First-principles data

Formula & Symmetry & System & Method & Frequency below which heat is carried in 100 nm grains (50%) [cm-1] & Frequency below which heat is carried in 100 nm grains (90%) [cm-1] \\
\hline
Ga2Te2S & Cc & at 300 K & r2SCAN+rVV10 & 42 & 77 \\
Sn₂Ho₂O₇ pyrochlore & - & at T = 300 K & r2SCAN & 67 & 280 \\
LaOS & #64 & at T = 300 K & r2SCAN & 80 & 317 \\
NiSO₄ & #63 & at T = 600 K & r2SCAN+U & 114 & 290 \\
PdSnSe3 & C2/m & at 600 K & r2SCAN+rVV10 & 54 & 103 \\
Ti₂MnSbO₈ & #65 & at T = 300 K & r2SCAN+U & 135 & 305 \\
MoN2 & P63/mmc & at 600 K & r2SCAN & 210 & 313 \\
AuFeO₄ & #109 & at T = 300 K & r2SCAN+U & 97 & 186 \\
Y2CS & R-3m & at 600 K & r2SCAN & 114 & 241 \\
Y₂BaO₄ & #63 & at T = 600 K & r2SCAN & 81 & 226 \\
ordered Hg₀.₅Cd₀.₂₅Zn₀.₂₅S & #121 & at T = 300 K & r2SCAN & 57 & 125 \\
Y₂BaSi₃O₁₀ & #11 & at T = 600 K & r2SCAN & 63 & 379 \\
Ga₄MnMgSe₈ & #81 & at T = 600 K & r2SCAN+rVV10 & 42 & 89 \\
MgCaSrSbAs & #36 & at T = 600 K & r2SCAN+rVV10 & 51 & 105 \\
NiMgGeO₄ & #74 & at T = 300 K & r2SCAN+U & 130 & 300 \\
Fe₃V₂Ge₂ & #160 & at T = 300 K & r2SCAN & 129 & 267 \\
perovskite ScHoO₃ & - & at T = 300 K & r2SCAN & 75 & 367 \\
magnesioferrite (Fe₂MgO₄) & - & at T = 300 K & r2SCAN+U & 107 & 281 \\
CrDyTeO₆ & #163 & at T = 300 K & r2SCAN+U & 91 & 322 \\
In₄GeS₄ & #205 & at T = 600 K & r2SCAN & 27 & 67 \\
La₂O₂Se & #194 & at T = 300 K & r2SCAN & 83 & 135 \\
TiFeLaCaO₆ & #7 & at T = 600 K & r2SCAN+U & 66 & 324 \\
ScLa₃O₆ & #36 & at T = 600 K & r2SCAN & 53 & 268 \\
BiLaCaSrO₆ & #7 & at T = 300 K & r2SCAN & 52 & 141 \\